HSE06 + spin-orbit coupling predicts that C11b tungsten silicide has a relaxation-time-normalized electrical conductivity of the undoped crystal parallel to the a axis at 300 K of 140 ×10¹⁸ per Ω m s, a relaxation-time-normalized electrical conductivity of the undoped crystal parallel to the a axis at 600 K of 140 ×10¹⁸ per Ω m s, a relaxation-time-normalized electrical conductivity of the undoped crystal parallel to the a axis at 900 K of 140 ×10¹⁸ per Ω m s, a σ_cc/τ at zero doping and T = 300 K of 160 ×10¹⁸ per Ω m s, a σ_cc/τ at zero doping and T = 600 K of 160 ×10¹⁸ per Ω m s and a σ_cc/τ at zero doping and T = 900 K of 160 ×10¹⁸ per Ω m s.
r2SCAN + spin-orbit coupling predicts that SrSc2S4 [Pnma] has a relaxation-time-normalized electrical conductivity of the undoped crystal parallel to the a axis at 900 K of 0.00013 ×10¹⁸ per Ω m s, an intrinsic σ/τ along b at 900 K of 0.00020 ×10¹⁸ per Ω m s and a σ_cc/τ at zero doping and T = 900 K of 9.3e-05 ×10¹⁸ per Ω m s.
HSE06 + spin-orbit coupling predicts that AgCu2PSe4 [I-42m] has an electrical conductivity per relaxation time σ/τ of the undoped material at 600 K of 2.2e-05 ×10¹⁸ per Ω m s and an electrical conductivity per relaxation time σ/τ of the undoped material at 900 K of 0.0025 ×10¹⁸ per Ω m s.
HSE06 + spin-orbit coupling predicts that In2SeS [P3m1] has a relaxation-time-normalized electrical conductivity of the undoped crystal parallel to the a axis at 600 K of 0.00015 ×10¹⁸ per Ω m s, a relaxation-time-normalized electrical conductivity of the undoped crystal parallel to the a axis at 900 K of 0.0085 ×10¹⁸ per Ω m s, a σ_cc/τ at zero doping and T = 600 K of 0.00013 ×10¹⁸ per Ω m s and a σ_cc/τ at zero doping and T = 900 K of 0.0071 ×10¹⁸ per Ω m s.